DFT-r2SCAN gives HoPtSi (Pnma) a plasma frequency ω_p of 4.2 eV, a r.m.s. band velocity at the Fermi level of 0.56 ×10⁶ m/s, a N(E_F) for both spins of 0.39 per eV per atom, an EPC constant λ of 0.50, a λ_tr of 0.51 and a median phonon energy weighted by α_tr²F(ω)/ω of 12 meV.